Computed values

crystal  space group  functional  mean interband ε2 from 800 to 2500 nm
YAgSi2  Cmcm  DFT-r2SCAN  35
GeS2Sc6Te3  No. 12  DFT-r2SCAN  9.8
Au4Cu2Pd3  No. 12  DFT-r2SCAN  20
Al2CoIr2MnV2  No. 115  DFT-r2SCAN  32
CaIr4B4  P42/n  DFT-r2SCAN  15
ordered In0.75Ga0.25  No. 123  DFT-r2SCAN  53
Ir6Ti5Zn  No. 71  DFT-r2SCAN  24
BiGaPd4  No. 53  DFT-r2SCAN  48
BiNaRh  No. 129  DFT-r2SCAN  16
Zr5Ru6Ga  Immm  DFT-r2SCAN  25
CuSbSe3  No. 36  r²SCAN+rVV10  22
BiRh2Se2  P21/m  DFT-r2SCAN  29
CuGa3Ta2  No. 194  DFT-r2SCAN  35
GaSb6Zr10  No. 162  DFT-r2SCAN  38
La6CoRh2Ir  R3  DFT-r2SCAN  33
NiPt3  No. 44  DFT-r2SCAN  62
CScSnTi  No. 164  DFT-r2SCAN  25
Sc3Rh7As4  C2/m  DFT-r2SCAN  31
LaPdPtSb2  P4/nmm  DFT-r2SCAN  30
Pd8AuGe2  Immm  DFT-r2SCAN  45
Ca4In3  No. 148  DFT-r2SCAN  48
Bi2Y  No. 62  r²SCAN+rVV10  30
Si3Sr3Zn2  No. 63  DFT-r2SCAN  15
Hf4AlC2N  P63/mmc  DFT-r2SCAN  20